| formula | symmetry | system | measured | functional | remark | result |
|---|---|---|---|---|---|---|
| K₂CdH₄ | #139 | - | - | LAK | - | E_f -0.2 eV per atom |
| Zr3SnC2 | P63/mmc | - | - | r²SCAN | - | Fermi-level density of states 0.28 per eV per atom |
| ZnCN₂ | #122 | (110)-oriented surface, N-terminated, with C beneath, from the bulk band edges | - | HSE06 | - | surface ionization potential (IP) 7.5 eV |
| LiCd₂GaS₄ | #82 | lattice fixed to that of LiCd₂GaSe₄ | - | HSE06 | - | calculated min. direct gap 2.512 eV |
| ScTiSnN | #187 | - | - | PBEsol | - | average volume per atom 15 Å³ per atom |
| ErYO₂(CN₂) | #156 | - | - | HSE06 | 4f levels left out | calculated lowest direct bandgap 5.22 eV |
| MoSnS₂Se₂ | #187 | - | - | HSE06+D3(BJ) | - | E_f -0.4 eV per atom |
| La₂Pd₄AgSi₃ | #115 | - | - | r²SCAN | - | E_f -0.8 eV per atom |
| TmRhGe | #62 | - | - | r²SCAN | - | interband part of Im ε(ω) at a photon energy of 0.5 eV 38; interband part of Im ε(ω) at a photon energy of 0.75 eV 34; interband part of Im ε(ω) at a photon energy of 1 eV 28; interband part of Im ε(ω) at a photon energy of 1.25 eV 24; interband part of Im ε(ω) at a photon energy of 1.5 eV 19; interband part of Im ε(ω) at a photon energy of 2 eV 13 |
| Sc₅Zr₅Ge₆ | #38 | - | - | r²SCAN | - | number of 4p electrons per germanium atom in filled states 3.2; occupied Ge 4p band centre relative to E_F -2.73 eV |
| CdTe | #62 | (001)-oriented surface, 15.3 Å thick film | CdTe (cubic, F-43m): surface electron affinity = 4.4 eV | LDA | - | surface electron affinity (EA) 4.5 eV |
| rock-salt PbSe | Fm-3m | interstitial Se, in the growth that favours it most | - | r2SCAN+rVV10 with HSE06 band edges | - | defect formation energy with E_F halfway between the VBM and CBM 1.72 eV |
| NaCePdSe₃ | #11 | - | - | r2SCAN+rVV10 | - | reflectance at 450 nm 25 %; reflectance at 550 nm 27 %; reflectance at 633 nm 29 %; reflectance at 650 nm 28 % |
| La2AgGa3 | P3m1 | - | - | r²SCAN | - | Ag–Ga nearest-neighbor distance 2.67 Å; minimum Ga–Ga interatomic distance 2.74 Å; La–Ga nearest-neighbor distance 3.14 Å |
| Ti₄Ta₄Mo₃ | #12 | - | - | r²SCAN | - | E_f -0.1 eV per atom |
| Ta₂CTe₂ | #164 | - | - | r2SCAN+rVV10 | - | G-modulus 49.9 GPa; E-modulus 119 GPa; Poisson's ratio 0.19; ρ 10.6 g/cm3; bulk modulus 53.3 GPa; universal anisotropy index A^U 2.5 |
| Fe₂Si | #63 | - | - | r²SCAN | - | Fe–Si nearest-neighbor distance 2.44 Å |
| rhombohedral ZnTiO₃(0001)/tetragonal Ca₂ZnN₂(001) | - | - | - | r2SCAN+rVV10 with HSE06 band edges | - | valence band offset of ZnTiO₃ with respect to Ca₂ZnN₂ -3.78 eV; conduction band offset of ZnTiO₃ with respect to Ca₂ZnN₂ -0.619 eV |
| RbCdCl₃ | #62 | - | - | r2SCAN+rVV10 | - | phonon cutoff frequency 258 cm⁻¹; average phonon frequency 129 cm⁻¹; Debye temperature from the mean phonon frequency 248 K; maximum phonon gap 10 cm⁻¹; zero-point energy correction 24.0 meV per atom; heat capacity per unit mass at constant volume and 298 K 0.394 J/(g K) |
| TeO₂ | #43 | n-type carriers | - | r2SCAN + SOC | - | maximum S²σ/τ at room temperature for abs(S) ≥ 100 μV/K 3.5 ×10¹⁰ W/(m K² s) |
| hörnesite (Mg₃(AsO₄)₂·8H₂O) | - | - | refractive index = 1.571 (hoernesite, monoclinic, at 589 nm) | r2SCAN+rVV10 shifted to the HSE06 gap | - | long-wavelength limit of the optical refractive index n_∞ 1.59; optical permittivity ε_opt 2.53; refractive index at a wavelength of 589 nm 1.60; zero-frequency electronic birefringence Δn(0) 0.030; optical birefringence at 589 nm 0.030; Abbe coefficient 70 |
| AgHgVO₄ | #43 | (111)-oriented surface | - | r²SCAN | may be polar | surface formation energy 0.6 J/m2 |
| Rb6I2BrCl3 | C2/m | - | - | r2SCAN+rVV10 | - | calculated band gap E_g 4.3 eV |
| TaV₂Sn | #123 | - | - | r²SCAN | - | number of 5d electrons per tantalum atom in filled states 4.1; occupied Ta 5d band centre relative to E_F -2.30 eV; number of 3d electrons per vanadium atom in filled states 3.9; occupied V 3d band centre relative to E_F -1.87 eV; number of 5s electrons per tin atom in filled states 1.4; occupied Sn 5s band centre relative to E_F -8.41 eV |
| Sc₅RhAg₄ | #123 | - | - | r²SCAN | - | ħω_p 4.90 eV; square root of the mean-square Fermi velocity 5.13 ×10⁵ m/s; resistivity–mean free path product (ρλ) 10.9 ×10⁻¹⁶ Ω m²; smallest intraband plasma frequency 4.20 eV; largest intraband plasma frequency 5.21 eV; resistivity–mean free path product along the best axis 9.85 ×10⁻¹⁶ Ω m² |
| Ca₃Pt₇Zn₂ | #12 | neutral Pt vacancy (VPt) (7-fold site), 36-atom host supercell, chemical potentials taken from the elemental phases | - | PET-OMAD-S (machine-learned potential) | - | energy of formation 1.9 eV |
| Mn₆Co₅Rh | #71 | - | - | r²SCAN | - | average volume per atom 12 Å³ per atom |
| Ca₃Ce₂ThN₆ | #12 | - | - | r²SCAN | - | bulk-to-shear modulus ratio 1.77; P-wave velocity V_P 6.09 km/s; S-wave velocity V_S 3.45 km/s; Debye-averaged speed of sound 3.84 km/s; Debye temperature 453 K; lower limit of lattice thermal conductivity 1.1 W/m-K |
| CaGa₂Al₄ | #65 | - | - | r²SCAN | - | V_zz(Ca) 0.92 ×10²¹ V/m²; η_Q(Ca) 0.49; magnitude of C_Q(Ca) 0.904 MHz; highest nuclear quadrupole resonance frequency of calcium 0.189 MHz; V_zz(Ga) 1.42 ×10²¹ V/m²; η_Q(Ga) 0.28 |
| Nb₂CN | #194 | (112̄0)-oriented surface, 7.8 Å thick film | - | SevenNet-0 (machine-learned potential) | - | surface formation energy 1.8 J/m2 |
| MgPd₄Sn₃ | #139 | - | - | r²SCAN | - | volume-normalized absorption cross section of a small nanosphere in water (400–700 nm) 24 μm²/μm³; volume-normalized absorption cross section of a small nanosphere in water (700–1350 nm) 3.6 μm²/μm³ |
| ScNi2Cu | I4/mmm | - | - | r²SCAN | - | magnitude of C_Q(Ni) 16.5 MHz; highest nuclear quadrupole resonance frequency of nickel 8.27 MHz; V_zz(Cu) -5.18 ×10²¹ V/m²; η_Q(Cu) 0.00; magnitude of C_Q(Cu) 27.6 MHz; highest nuclear quadrupole resonance frequency of copper 13.8 MHz |